Task: estimate the DFT-HSE06 result for NaMn$_{3}$AlO$_{8}$ (space group P-1, No. 2).
Answer: unit cell volume (Z = 2) 263.9 Å³

Task: estimate the MACE-MPA-0+D3(BJ) (machine-learned potential) result for In$_{2}$AlTeSe$_{2}$ (space group Cm, No. 8).
Answer: unit-cell volume (Z = 4) 725.8 Å³ and volume per atom 30.24 Å³